Simulation summary

r2SCAN + spin-orbit coupling gives Co₆NiRh (No. 38) a spin magnetisation of 1.70 T.

r2SCAN + spin-orbit coupling predicts that MnInCl₆ (No. 5) has a spin magnetisation of 0.24 T.

r2SCAN + spin-orbit coupling predicts that MoMnSi (No. 189) has a spin magnetisation of 0.28 T.

r2SCAN + spin-orbit coupling predicts that VNi₂Pt₈ (No. 12) has a spin magnetisation of 0.14 T.

r2SCAN + spin-orbit coupling predicts that Co₅Pt (No. 65) has a spin magnetisation of 1.64 T.

r2SCAN + spin-orbit coupling gives Fe5Co (Cmmm) a spin magnetisation of 2.53 T.

r2SCAN + spin-orbit coupling gives InAlCr₂O₆ (No. 146) a spin magnetisation of 0.69 T.

r2SCAN + spin-orbit coupling predicts that CaFe₃Al₉ (No. 12) has a spin magnetisation of 0.30 T.

r2SCAN + spin-orbit coupling gives Ni₂Pt₈Cu (No. 12) a spin magnetisation of 0.28 T.

r2SCAN + spin-orbit coupling predicts that FeNi₃ (No. 47) has a spin magnetisation of 1.35 T. When FeNi3 (fcc) is measured, the saturation magnetisation is 1.265 T (300 K).

r2SCAN + spin-orbit coupling gives CrNiRhIr (Pmm2) a spin magnetisation of 0.14 T.

r2SCAN + spin-orbit coupling predicts that orthorhombic MnCoSi (Pnma) has a spin magnetisation of 1.28 T.

r2SCAN + spin-orbit coupling gives CrCo₅Al₆ (No. 65) a spin magnetisation of 0.33 T.

r2SCAN + spin-orbit coupling predicts that Cr(PO₄)F (No. 2) has a spin magnetisation of 0.29 T.

r2SCAN + spin-orbit coupling predicts that Ca₂CrTiO₆ (No. 14) has a spin magnetisation of 0.22 T.

r2SCAN + spin-orbit coupling predicts that Fe3CoNi2 (Cmmm) has a spin magnetisation of 2.06 T.